Compound; Symmetry; Functional; Result
Pt2FeV; P4/mmm; DFT (r2SCAN); "principal component of the electric field gradient at the vanadium site 1.95 ×10²¹ V/m²; asymmetry parameter of the electric field gradient at V 0.00; absolute value of eQV_zz/h at the vanadium nucleus 2.45 MHz; highest V NQR frequency 0.525 MHz; principal component of the electric field gradient at the iron site 4.74 ×10²¹ V/m²; asymmetry parameter of the electric field gradient at Fe 0.00"
SrSb; P63/mmc; r2SCAN+rVV10; "principal component of the electric field gradient at the strontium site -0.85 ×10²¹ V/m²; asymmetry parameter of the electric field gradient at Sr 0.00; absolute value of eQV_zz/h at the strontium nucleus 6.24 MHz; highest Sr NQR frequency 1.04 MHz; principal component of the electric field gradient at the antimony site 50.7 ×10²¹ V/m²; asymmetry parameter of the electric field gradient at Sb 0.00"
C26H16N2S2; P-1; r2SCAN+rVV10; "principal component of the electric field gradient at the nitrogen site -9.42 ×10²¹ V/m²; asymmetry parameter of the electric field gradient at N 0.29; absolute value of eQV_zz/h at the nitrogen nucleus 4.66 MHz; highest N NQR frequency 3.82 MHz; principal component of the electric field gradient at the sulfur site 17.0 ×10²¹ V/m²; asymmetry parameter of the electric field gradient at S 0.70"
C18H12CuKN2O2; P-1; r2SCAN+rVV10; "principal component of the electric field gradient at the potassium site 2.43 ×10²¹ V/m²; asymmetry parameter of the electric field gradient at K 0.85; absolute value of eQV_zz/h at the potassium nucleus 3.54 MHz; highest K NQR frequency 1.97 MHz; principal component of the electric field gradient at the copper site -6.29 ×10²¹ V/m²; asymmetry parameter of the electric field gradient at Cu 0.64"
PtPdCa2Ge4; Amm2; DFT (r2SCAN); "principal component of the electric field gradient at the palladium site -3.78 ×10²¹ V/m²; absolute value of eQV_zz/h at the palladium nucleus 60.4 MHz; highest Pd NQR frequency 17.6 MHz"
ZnW4V5; P4/mmm; DFT (r2SCAN); "principal component of the electric field gradient at the zinc site -1.75 ×10²¹ V/m²; asymmetry parameter of the electric field gradient at Zn 0.00; absolute value of eQV_zz/h at the zinc nucleus 5.17 MHz; highest Zn NQR frequency 1.55 MHz"
CdBa2O2Br2; C2/m; r2SCAN+rVV10; "principal component of the electric field gradient at the barium site 11.2 ×10²¹ V/m²; asymmetry parameter of the electric field gradient at Ba 0.54; absolute value of eQV_zz/h at the barium nucleus 63.7 MHz; highest Ba NQR frequency 33.3 MHz; principal component of the electric field gradient at the cadmium site -34.8 ×10²¹ V/m²; asymmetry parameter of the electric field gradient at Cd 0.06"
SnGaRhNiLa; P4/nmm; DFT (r2SCAN); "principal component of the electric field gradient at the lanthanum site -0.17 ×10²¹ V/m²; asymmetry parameter of the electric field gradient at La 0.00; absolute value of eQV_zz/h at the lanthanum nucleus 0.843 MHz; highest La NQR frequency 0.181 MHz; principal component of the electric field gradient at the rhodium site -3.19 ×10²¹ V/m²; asymmetry parameter of the electric field gradient at Rh 0.00"